Calculated properties

HSE06+D3 gives Cu<sub>2</sub>GaBSe<sub>4</sub> [I-4] a cell volume of 299.2 Å³, a number of formula units Z of 2 and a volume per atom of 18.70 Å³.
DFT-LDA predicts that MgLaNi<sub>2</sub>Sb<sub>2</sub> [P-3m1] has a cell volume (6 atoms) of 115.2 Å³.
DFT (PBEsol) predicts that Mo<sub>5</sub>Pt<sub>3</sub> [Cmmm] has a cell volume of 240.2 Å³, a number of atoms in the cell of 16 and a volume per atom of 15.01 Å³.
r2SCAN meta-GGA gives LiSrCaZnPN<sub>4</sub> [P2<sub>1</sub>] a cell volume of 239.6 Å³ and a number of formula units Z of 2.